## PaTbSr2S6 (P2_1/c)
r2SCAN+rVV10 shifted to the HSE06 gap results
refractive index at long wavelengths: 2.37
electronic permittivity: 5.60
refractive index at 589 nm: 2.51
birefringence at long wavelengths: 0.027
birefringence at 589 nm: 0.031
Abbe number: 11

## chromium monogermanide (Amm2)
r²SCAN results
mean Bader basin volume (Cr): 11.5 Å³
mean Bader basin volume (Ge): 20.9 Å³

## CuPt4Y2Sb3 (P-4m2)
r²SCAN results
unscreened plasma energy of free electrons: 3.87 eV
least unscreened plasma energy over polarisations: 3.05 eV
lowest plasmon: 14.78 eV
sunlight absorbed by an opaque piece: 47 %
daylight through a 10 nm film: 33 %
width of hyperbolic range: 0.00 eV

## Zn2AgCu4 (Immm)
r²SCAN results
permittivity at 633 nm (ε1): -14
permittivity at 633 nm (ε2): 9.3

## C18H14N4O2 (P-1)
r2SCAN+rVV10 results
electron density of states mass: 2.4 m_e
effective density of conduction states at 300 K: 9.4e+19 per cm³
distance to the next conduction band: 0.69 eV
hole mass: 11 m_e
hole density of states mass: 8.4 m_e
effective density of valence states at 300 K: 6.1e+20 per cm³

## CoGd7I12 (P1)
r2SCAN+rVV10 results
band centre from the valence band top (filled shells, I 5p): -4.29 eV

## AmZnCl4 (I4_1/a)
HSE results
calculated band gap: 2.46 eV

## AlHgSbTe (R3m)
TPSSh results
calculated band gap: 0.83 eV